- monoclinic Lu₂O₃ (C2/m, no. 12): r2SCAN gap slope with pressure -0.5 meV/GPa, computed gap slope with log volume 0.09 eV, hydrostatic bulk modulus 169 GPa [experimental value: Lu2O3 (Ia-3): bulk modulus = 139 GPa (293 K)]
- C₅H₅NCl₂ (P2₁/m, no. 11): r2SCAN+rVV10 gap slope with pressure 42.5 meV/GPa, computed gap slope with log volume -0.58 eV, computed least direct gap slope with log volume -0.65 eV, hydrostatic bulk modulus 13.6 GPa
- beta-ZrNI: r2SCAN+rVV10 gap slope with pressure -11.8 meV/GPa, computed gap slope with log volume 0.48 eV, computed least direct gap slope with log volume 0.05 eV, hydrostatic bulk modulus 41.0 GPa
- InGaSeS₂ (Cmc2₁, no. 36): r2SCAN+rVV10 gap slope with pressure -9.6 meV/GPa, computed gap slope with log volume 0.31 eV, computed least direct gap slope with log volume 0.82 eV, hydrostatic bulk modulus 32.6 GPa
- K₂SnCl₂F₄ (I4/mmm, no. 139): r2SCAN gap slope with pressure 51.7 meV/GPa, computed gap slope with log volume -0.97 eV, computed least direct gap slope with log volume -1.22 eV, hydrostatic bulk modulus 18.7 GPa
- Ca₃Ge₂As₄ (P2₁/c, no. 14): r2SCAN gap slope with pressure -44.5 meV/GPa, computed gap slope with log volume 2.27 eV, computed least direct gap slope with log volume 2.13 eV, hydrostatic bulk modulus 51.0 GPa
- Ba₄SrAu₂O₈ (I4/mmm, no. 139): r2SCAN gap slope with pressure -4.0 meV/GPa, computed gap slope with log volume 0.36 eV, computed least direct gap slope with log volume 0.36 eV, hydrostatic bulk modulus 88.9 GPa
- Li₂SrCeF₈ (I-4, no. 82): r2SCAN gap slope with pressure 36.8 meV/GPa, computed gap slope with log volume -2.50 eV, computed least direct gap slope with log volume -2.50 eV, hydrostatic bulk modulus 68.0 GPa
- CuIn₂AsTe₂ (I-4m2, no. 119): r2SCAN+rVV10 gap slope with pressure 70.5 meV/GPa, computed gap slope with log volume -3.84 eV, computed least direct gap slope with log volume -3.84 eV, hydrostatic bulk modulus 54.5 GPa
- Ca₂CrNb₂O₈ (P-1, no. 2): r2SCAN+U gap slope with pressure -114 meV/GPa, computed gap slope with log volume 9.32 eV, computed least direct gap slope with log volume 9.32 eV, log moment slope with log volume 0.22, hydrostatic bulk modulus 81.8 GPa
- Ti2FePtSb2 (I-42d): r2SCAN gap slope with pressure 5.8 meV/GPa, computed gap slope with log volume -0.90 eV, computed least direct gap slope with log volume -0.90 eV, hydrostatic bulk modulus 154 GPa
- LaYZr₂O₇ (Imma, no. 74): r2SCAN gap slope with pressure -10.4 meV/GPa, computed gap slope with log volume 1.80 eV, computed least direct gap slope with log volume 1.80 eV, hydrostatic bulk modulus 173 GPa